Task: estimate the DFT (LDA) result for cubic Sr4Zn (space group Pm-3m, #221).
Answer: lowest optical phonon at the zone centre (negative if imaginary) 37.55 cm⁻¹

Task: estimate the DFT-HSE06 result for hexagonal Fe3Al2Pb (space group P-6m2, #187).
Answer: lowest optical phonon at the zone centre (negative if imaginary) 97.98 cm⁻¹

Q: What does DFT-PBEsol give for cubic K2LiInF6 (space group Fm-3m, #225)?
A: The lowest optical phonon at the zone centre (negative if imaginary) is -29.92 cm⁻¹.

Q: What does PET-OMAD-S (machine-learned potential) give for tetragonal Mg3GeSe4 (space group I-42m, #121)?
A: The lowest optical phonon at the zone centre (negative if imaginary) is 40.91 cm⁻¹.

Q: What does DFT-PBEsol give for CdZn5SSe5 (space group Cm) (+2.4% shear strain between [001] and [010])?
A: The lowest optical phonon at the zone centre (negative if imaginary) is 38.00 cm⁻¹.

Q: What does DFT-r2SCAN give for Li3AsSe3S (space group Cm)?
A: The lowest optical phonon at the zone centre (negative if imaginary) is 62.07 cm⁻¹.

Q: What does SevenNet-l3i5+D3(BJ) (machine-learned potential) give for tetragonal Cs2NaAuO (space group P4/mmm, #123)?
A: The lowest optical phonon at the zone centre (negative if imaginary) is 25.16 cm⁻¹.

Task: estimate the vdW-DF-cx result for cubic NaLi2P (space group Fm-3m, #225).
Answer: lowest optical phonon at the zone centre (negative if imaginary) 196.7 cm⁻¹

Task: estimate the r²SCAN+D4 result for orthorhombic La2Br4ICl (space group Amm2, #38).
Answer: lowest optical phonon at the zone centre (negative if imaginary) 50.96 cm⁻¹, mean electronic relative permittivity 4.117 and long-wavelength refractive index (mean over directions) 2.029

Task: estimate the DFT-PBEsol result for Cd3SnS4 (space group P4/mmm).
Answer: lowest optical phonon at the zone centre (negative if imaginary) 42.91 cm⁻¹

Task: estimate the DFT-r2SCAN result for Hf3BN2 (space group Immm) (-0.75% biaxial strain in the (001) plane).
Answer: lowest optical phonon at the zone centre (negative if imaginary) 124.7 cm⁻¹

Q: What does DFT-r2SCAN give for Ba3SrNb2O9 (space group P-3m1) (-4.5% biaxial strain in the (10-10) plane)?
A: The lowest optical phonon at the zone centre (negative if imaginary) is -121.1 cm⁻¹.